Calculations on cubic PbSi3Te4 (space group #221) with r²SCAN+rVV10 yield an E_form of 0.2 eV atom⁻¹.